| compound | space group | system | functional | remark | result | experimental value |
|---|---|---|---|---|---|---|
| Ga5Pd2Mg | Immm, orthorhombic | - | r2SCAN | - | electrons per atom (filled shells, Pd 4d) 9.3; band centre from the Fermi level (filled shells, Pd 4d) -3.96 eV; electrons per atom (filled shells, Ga 4s) 1.1; band centre from the Fermi level (filled shells, Ga 4s) -6.50 eV; electrons per atom (filled shells, Ga 4p) 2.1; band centre from the Fermi level (filled shells, Ga 4p) -4.10 eV | - |
| Ni5Co3Ti | Imm2, orthorhombic | - | OFR2 | - | computed band gap 0.0 eV | - |
| As2Se5 (arsenic pentaselenide) | Fdd2, orthorhombic | - | r²SCAN+rVV10 | - | energy above hull 56 meV/atom; cohesive energy 2.85 eV/atom; density 4.22 g/cm³ | As2Se5 (amorphous, glass): density = 4.53 g/cm³ |
| C10H8CoN14 | C2/c | - | r²SCAN+rVV10 | - | electron density of states mass 18 m_e; effective density of conduction states at 300 K 1.9e+21 per cm³; distance to the next conduction band of its spin 0.38 eV; hole mass 41 m_e; hole mass within layers 40 m_e; hole density of states mass 11 m_e | - |
| RbNb3O6(TeO3)2 | Pbcm | - | r2SCAN | - | mean electron mass 1.40 electron masses | - |
| monoclinic gallium telluride | C2/m, monoclinic | negative charge carriers (e⁻) | HSE06 with spin–orbit coupling | - | Seebeck coefficient at 900 K (doping 1e+18 per cm³) -656 μV/K; Seebeck coefficient at 900 K (doping 1e+19 per cm³) -458 μV/K; Seebeck coefficient at 900 K (doping 1e+20 per cm³) -269 μV/K; Seebeck coefficient at 900 K (doping 1e+21 per cm³) -124 μV/K | - |
| hexagonal La2O3 | P-3m1 | N on O's site next to a vacancy of O | HSE06 | a level of N_O–v_O may be missing | net spin moment (charge +4) 1 μB; net spin moment (charge +2) 1 μB; net spin moment (charge +1) 0 μB; net spin moment (charge 0) 1 μB; net spin moment (charge -1) 0 μB; net spin moment (charge -2) 1 μB | - |
| LaLuO3 (lanthanum lutetium oxide) | Pnma, orthorhombic | valence-band holes | r²SCAN with spin–orbit coupling | - | Seebeck coefficient at 900 K (doping 1e+18 per cm³) 848 μV/K; Seebeck coefficient at 900 K (doping 1e+19 per cm³) 649 μV/K; Seebeck coefficient at 900 K (doping 1e+20 per cm³) 451 μV/K; Seebeck coefficient at 900 K (doping 1e+21 per cm³) 255 μV/K | - |
| Sr2SiO4 (strontium orthosilicate) | P21/m, monoclinic | - | rigid-ion Morse (force field) | without LO-TO splitting | top optical phonon 882 cm⁻¹ | - |
| SnBa3O | Imma, orthorhombic | at 300 K | r²SCAN+rVV10 | - | lattice thermal conductivity 0.99 W/(m K); isotopically pure lattice thermal conductivity 0.99 W/(m K); lattice thermal conductivity in 100 nm grains 0.94 W/(m K); lattice thermal diffusivity 0.79 mm²/s; isochoric heat capacity 1.25 MJ/(m³ K); heat capacity weighted anharmonic linewidth percent of frequency 7.3 | - |
| C6H14ClEuN10O7 | P-1, triclinic | - | r²SCAN+rVV10 | - | hole mass (at 9° from c) 16 m_e; hole mass (at 6° from a) 20 m_e | - |
| Ga4P3N | Cm | - | r2SCAN | - | density 4.488 g/cm³; mean distance to the nearest neighbour 2.168 Å; lattice constant a 13.70 Å; lattice constant b 3.693 Å; lattice constant c 6.375 Å; β of the conventional cell 117.7 ° | - |
| Hf2Ni3Cu4 | C2/m | - | r2SCAN | - | field gradient Vzz (Hf) 5.25 ×10²¹ V/m²; field gradient's asymmetry (Hf) 0.95; quadrupole coupling size (Hf) 428 MHz; highest NQR line (Hf) 82.9 MHz; field gradient Vzz (Cu) -3.11 ×10²¹ V/m²; field gradient's asymmetry (Cu) 0.43 | - |
| Pt3Cu8 | C2/m | - | r2SCAN | - | states at Fermi level with spin-orbit coupling 0.32 per eV per atom; cohesive energy with spin-orbit coupling 4.37 eV/atom | - |
| Cd2PtAg | P4/mmm | - | PBEsol | - | lowest optical phonon at the zone centre (negative if imaginary) 69.29 cm⁻¹; resistivity from phonons at 300 K (in the basal plane) 6.045 μΩ cm; resistivity from phonons at 300 K (along c) 4.113 μΩ cm; electron-phonon coupling constant λ 0.202; electrons' mean free path at 300 K 25.34 nm | - |
| In2GeSe | I-42d, tetragonal | valence-band holes | HSE06 with spin–orbit coupling | - | Seebeck coefficient at 900 K (doping 1e+18 per cm³) -125 μV/K; Seebeck coefficient at 900 K (doping 1e+19 per cm³) 393 μV/K; Seebeck coefficient at 900 K (doping 1e+20 per cm³) 320 μV/K; Seebeck coefficient at 900 K (doping 1e+21 per cm³) 142 μV/K | - |
| Sb2S3 | C2/m | - | r²SCAN+rVV10 | - | distance to the next valence band 0.00 eV | - |
| scheelite-type hafnium germanate | - | Cl dopant on an O site | r²SCAN with HSE06 band edges | - | zero phonon line (hole capture at charge -1) 4.27 eV; relaxation energy (hole capture at charge -1) 1.90 eV; mean phonon energy (hole capture at charge -1) 49 meV; lower bound on the Huang Rhys factor (hole capture at charge -1) 38.5; classical barrier to nonradiative capture (hole capture at charge -1) 0.75 eV; emission peak if radiative (hole capture at charge -1) 2.38 eV | - |
| Sc3TlC | Pm-3m | - | HSE06 | - | computed band gap 0.0 eV | - |
| InPd4Mg | Cmmm, orthorhombic | - | r2SCAN | - | electrons per atom (filled shells, Pd 4d) 9.5; band centre from the Fermi level (filled shells, Pd 4d) -2.72 eV; electrons per atom (filled shells, In 5s) 1.2; band centre from the Fermi level (filled shells, In 5s) -6.56 eV; electrons per atom (filled shells, In 5p) 2.3; band centre from the Fermi level (filled shells, In 5p) -3.66 eV | - |
| SnCdSbP | Cc, monoclinic | valence-band holes | r²SCAN with spin–orbit coupling | The undoped crystal's own electrons and holes change the coefficient by 10 μV/K or more up to 10¹⁸ per cm³ at 600 K and up to 10¹⁹ at 900 K, and the second set's often at heavier doping and lower temperature too. Those values, of which some even have their sign reversed, hang on the gap, and on giving electrons and holes the same relaxation time. r2SCAN usually makes a gap too narrow. HSE06 gives these bands a gap of 0.56 eV | Seebeck coefficient at 300 K (doping 1e+18 per cm³) 341 μV/K; Seebeck coefficient at 300 K (doping 1e+19 per cm³) 184 μV/K; Seebeck coefficient at 300 K (doping 1e+20 per cm³) 95 μV/K; Seebeck coefficient at 300 K (doping 1e+21 per cm³) 37 μV/K | - |
| C9H15NO7S | P1, triclinic | - | r²SCAN+rVV10 | - | bulk modulus 15 GPa | - |
| tetragonal BaO2 | I4/mmm | - | B3LYP | - | lattice constant a 3.857 Å; lattice constant c 6.952 Å | a = 3.816, c = 6.851 Å (C11, tetragonal) |
| Fm-3m ZrO2(110) on Fm-3m Ni(110) | - | - | r²SCAN+rVV10 | it rests on a soft mode; an idealized interface; this method failed its lab check | inverse interface capacitance with relaxed ions 1.1 m²/F; added equivalent oxide thickness with relaxed ions 0.4 Å | - |
| KZnCO3F | P-6c2, hexagonal | at 300 K | r2SCAN | - | frequency below which heat is carried in 100 nm grains (50%) 68 cm-1; frequency below which heat is carried in 100 nm grains (90%) 215 cm-1 | - |
| InYTeO6 | P-31c, trigonal | - | r2SCAN | - | field gradient Vzz (Te) 2.18 ×10²¹ V/m²; field gradient's asymmetry (Te) 0.00; field gradient Vzz (O) 10.2 ×10²¹ V/m²; field gradient's asymmetry (O) 0.77; quadrupole coupling size (O) 6.33 MHz; highest NQR line (O) 1.74 MHz | - |
| N2H10In2B2P4O18 | P-1, triclinic | - | r2SCAN | - | energy above hull 0.0 meV/atom; cohesive energy 4.81 eV/atom; density 3.11 g/cm³ | - |
| LiCmTiO4 | P4/nmm, tetragonal | - | r2SCAN | - | electron mass (in the ab plane) 0.61 m_e | - |
| AuTiSi | Pnma, orthorhombic | - | r2SCAN | - | states at Fermi level with spin-orbit coupling 0.61 per eV per atom | - |
| AlPtCa | P-62m, hexagonal | - | HSE06 | - | elastic constant C33 158.1 GPa; elastic constant C44 48.85 GPa; Poisson's ratio (Hill average) 0.320; longitudinal speed of sound in a polycrystal 4.342 km/s; transverse speed of sound in a polycrystal 2.235 km/s; elastic Debye temperature 275.5 K | - |
| InPdSb | P4/nmm, tetragonal | - | PBEsol | - | resistivity at 300 K 20 μΩ cm | - |
| C2H10N2S5 | P21212, orthorhombic | - | HSE06+D3(BJ) | - | mean electron mass 1.22 electron masses | - |